When Li6NBr3 (I4/m) is calculated with r²SCAN, the unit cell volume is 353.4 Å³ and the number of atoms in the cell is 20.
We ran HSE06 on LuSnO2 (C2/m) and found that its volume of the unit cell (8 atoms) is 133.4 Å³.
When orthorhombic TiCo5 (Cmmm) is calculated with SevenNet-0 (machine-learned potential), the unit cell volume is 135.4 Å³ and the number of atoms in the cell is 12.
We ran r²SCAN on orthorhombic Ga3BP4 (Pmm2) and found that its volume of the unit cell (Z = 1) is 142.9 Å³ and its volume per atom is 17.86 Å³.
When hexagonal Pt2Ge (P63/mmc) is calculated with PBE, the conventional cell volume (6 atoms) is 95.98 Å³.
When As8S14 (P-1) is calculated with r2SCAN+D4, the volume of the conventional unit cell is 544.1 Å³ and the number of formula units Z is 1.
When tetragonal HfTi2VO8 (P-4m2) is calculated with PBEsol, the cell volume is 140.8 Å³ and the number of atoms in the cell is 12.
When β-GaO(OH) is calculated with r²SCAN, the cell volume is 63.04 Å³, the number of atoms in the cell is 8 and the volume per atom is 7.880 Å³.